Computed values

With HSE06 hybrid DFT, we obtain for BiSbClF7 [No. 2] a volume of the conventional unit cell of 366.8 Å³, a number of atoms in the cell of 20 and a volume per atom of 18.34 Å³. Calculations on zincblende GaN [No. 216] with MACE-MPA-0 (machine-learned potential) yield a volume of the conventional unit cell (8 atoms) of 93.44 Å³. Calculations on SrZn3Ga [No. 107] with WC yield a volume of the conventional unit cell of 189.2 Å³ and a number of formula units Z of 2. With MACE-MPA-0 (machine-learned potential), we obtain for Sc6Sn2N [P-3m1] a volume of the conventional unit cell (9 atoms) of 182.7 Å³. With r2SCAN+rVV10, we obtain for CdGa2Al2SiSb6 [No. 122] a volume of the conventional unit cell of 1399 Å³ and a number of formula units Z of 4. With r2SCAN meta-GGA, we obtain for Co7Ge2 [No. 164] a volume of the conventional unit cell of 101.9 Å³ and a number of formula units Z of 1. Calculations on SrO2 [I4/mmm] with r2SCAN0 yield a volume of the conventional unit cell (Z = 2) of 82.02 Å³ and a volume per atom of 13.67 Å³. With DFT-LDA, we obtain for GeSiS4 [No. 115] a volume of the conventional unit cell (6 atoms) of 122.5 Å³ and a volume per atom of 20.41 Å³.